Simulation summary

## Cs₄SnGeS₆ (space group Cm)
r²SCAN+rVV10 results
shear modulus: 7.0 GPa
Young's modulus: 18.6 GPa
Poisson ratio: 0.32
density: 3.67 g/cm³
hydrostatic bulk modulus: 17.0 GPa
universal anisotropy index: 3.2

## TiCo₅Al₄ (space group P4/mmm)
r²SCAN results
shear modulus: 123 GPa
Young's modulus: 301 GPa
Poisson ratio: 0.22
density: 6.35 g/cm³
hydrostatic bulk modulus: 178 GPa
universal anisotropy index: 0.14

## Ba6ThO8 (space group Fm-3m)
r²SCAN results
shear modulus: 37 GPa
Young's modulus: 94 GPa

## CaAu₄Zn₂ (space group I4/mmm)
r²SCAN results
shear modulus: 20.3 GPa
Young's modulus: 57.3 GPa
Poisson ratio: 0.41
density: 12.5 g/cm³
hydrostatic bulk modulus: 106 GPa
universal anisotropy index: 1.8

## Co₄PtAl₅ (space group P4/mmm)
r²SCAN results
shear modulus: 108 GPa
Young's modulus: 272 GPa
Poisson ratio: 0.25
density: 7.80 g/cm³
hydrostatic bulk modulus: 184 GPa
universal anisotropy index: 0.47

## K₂MnVF₆ (space group Fm3̄m)
r²SCAN+U results
shear modulus: 33.7 GPa
Young's modulus: 87.7 GPa
Poisson ratio: 0.30
density: 3.44 g/cm³
hydrostatic bulk modulus: 73.9 GPa
universal anisotropy index: 0.84

## YFe3Al9 (space group C2/m)
r²SCAN results
shear modulus: 84.6 GPa
Young's modulus: 203 GPa
Poisson ratio: 0.20
density: 4.24 g/cm³
hydrostatic bulk modulus: 111 GPa
universal anisotropy index: 0.11

## ScNb₂Mn₃ (space group P4/mmm)
r²SCAN results
shear modulus: 42.2 GPa
Young's modulus: 109 GPa
Poisson ratio: 0.29
density: 6.36 g/cm³
hydrostatic bulk modulus: 84.4 GPa
universal anisotropy index: 0.13